DFT results

| Compound | Symmetry | Functional | Cell volume (Z = 4) [Å³] |
|---|---|---|---|
| Gd2ReC2 | Pnma | r2SCAN | 341.0 |